Computed values

| Crystal | Symmetry | System | Method | Result |
|---|---|---|---|---|
| Na₂Mg₂NiH₆ | No. 62 | H vacancy defect, 8d site (0.22, 0.48, 0.87), in equilibrium with the host's decomposition products | r2SCAN with HSE06 band edges | energy of formation for net charge +1 with the electron chemical potential at the VBM -0.20 eV; energy of formation for net charge 0 with the electron chemical potential at the VBM 0.78 eV; energy of formation for net charge -1 with the electron chemical potential at the VBM 2.41 eV |
| InMo₃Se₃ | No. 176 | - | r2SCAN+rVV10 | In-5s N(E_F) per eV per In atom 0.00; In-5p N(E_F) per eV per In atom 0.005; Mo-4d N(E_F) per eV per Mo atom 0.029; Se-4p N(E_F) per eV per Se atom 0.004 |
| CaZnSSe | No. 115 | - | r2SCAN+D4 | electron band mass 0.24 mₑ |
| Cs₂BaCu₂F₇ | No. 139 | - | r2SCAN | energy above the ground-state hull 57 meV atom⁻¹; cohesive energy of the solid 4.16 eV atom⁻¹; density 5.37 g/cm3 |
| Cd₂Ag₃ | No. 71 | uniaxial [001] strain of -1.5% | r2SCAN | maximum distance from Cd to its first-shell neighbors 3.044 Å; avg. transverse strain ε_T 0.565 % |
| Sc₆Tl₂O | No. 225 | - | r2SCAN | bulk modulus K 84 GPa |
| LaSc₇ | No. 225 | - | r2SCAN | plasma frequency 2.03 eV; rms electron group velocity at E_F 1.67 ×10⁵ m/s; λ × ρ_0 21.6 ×10⁻¹⁶ Ω m² |
| TaPt₂ | No. 63 | +1.5% uniaxial deformation along [100], cell otherwise fixed | OFR2 | N(E) within ~0.2 eV of E_F 0.390 states/eV per atom; E_strain 5.024 meV atom⁻¹; σ (uniaxial, tension positive) 6.662 GPa |
| NiIrSb₆ | No. 12 | - | r2SCAN+rVV10 | density of states at the Fermi level with spin-orbit coupling 0.39 per eV per atom |
| C₂₀H₁₆N₄O₁₆Yb₂ | No. 2 | - | r2SCAN+rVV10 | shear modulus G 16.0 GPa; Young's modulus of elasticity 41.2 GPa; Poisson coefficient 0.29; density 2.72 g/cm3; bulk modulus (K) 29.6 GPa; universal anisotropic index 1.3 |
| La₂NiSnO₆ | No. 148 | - | r2SCAN+U shifted to the HSE06 gap | long-wavelength refractive index 2.07; electronic dielectric constant 4.29; n at 589 nm 2.11; Δn (long-wavelength limit) 0.073; refractive-index anisotropy at 589 nm 0.077; Abbe no. 37 |
| Cs₂GdYO₄ | No. 164 | - | r2SCAN | yttrium 4d occupation number per atom 1.2; Y 4d-band center vs. VBM (occupied states) -1.68 eV; oxygen 2p occupation number per atom 5.1; O 2p-band center vs. VBM (occupied states) -1.20 eV |